First-principles data

elpasolite-type Cs2KAgF6
functional: r2SCAN meta-GGA
unit-cell volume: 781.2 Å³
number of formula units Z: 4

rhombohedral InGa2B2Sb5 (R3m)
functional: r2SCAN meta-GGA
unit-cell volume (hexagonal axes): 768.3 Å³
number of atoms in the cell: 30
volume per atom: 25.61 Å³

Ni (Fm-3m)
functional: DFT-LDA
unit cell volume: 40.21 Å³
number of atoms in the cell: 4
volume per atom: 10.05 Å³

tetragonal HfZrMoRh (P4mm)
functional: HSE06 hybrid DFT
cell volume V: 71.05 Å³
number of atoms in the cell: 4